Simulation summary

[r2SCAN+U] TaVO₄ [I4₁md, tetragonal]: total spin moment per formula unit = 2.00 μB
[r2SCAN meta-GGA] Gd3NbO7 [C2221]: total spin moment per formula unit = 0.00 μB
[r2SCAN meta-GGA] TaWTcC₂N [Pmm2, orthorhombic]: total spin moment per formula unit = 0.00 μB
[optPBE-vdW] Mn₂Pd₃Au₆ [C2/m, monoclinic] (remark: other calculations of this phase find no net moment): total spin moment per formula unit = 8.48 μB
[DFT-LDA] ReFeNi [P3m1, trigonal] (remark: not the ground state): total spin moment per formula unit = 0.00 μB
[BEEF-vdW] MnFe₃Ni₂ [P4mm, tetragonal] (remark: another spin order may be lower): total spin moment per formula unit = 12.60 μB
[r2SCAN+rVV10] Cs₂HgPdBr₆ [I4/mmm, tetragonal]: total spin moment per formula unit = 0.00 μB
[r2SCAN meta-GGA] Mg₂IrH₄ [I4/mmm, tetragonal]: total spin moment per formula unit = 0.00 μB
[r2SCAN+rVV10] LiSrBi [Pnma, orthorhombic]: total spin moment per formula unit = 0.00 μB
[GGA-PBE] pyrite-type plumbic oxide: total spin moment per formula unit = 0.00 μB
[r2SCANh] In4As2Se3 [Imm2]: total spin moment per formula unit = 0.00 μB
[r2SCAN+U] Cu₂ScGaO₄ [P3̄m1, trigonal]: total spin moment per formula unit = 0.00 μB
[r2SCAN meta-GGA] actinium mononitride [P6₃mc, hexagonal]: total spin moment per formula unit = 0.00 μB
[r2SCAN+rVV10] Co2TeBr2 [I-4m2]: total spin moment per formula unit = 0.00 μB
[HSEsol] Cs₂KNbSe₄ [P2₁2₁2₁, orthorhombic]: total spin moment per formula unit = 0.00 μB
[LDA+U+SOC] GdOs₂Si₂ [I4/mmm, tetragonal]: total spin moment per formula unit = 0.00 μB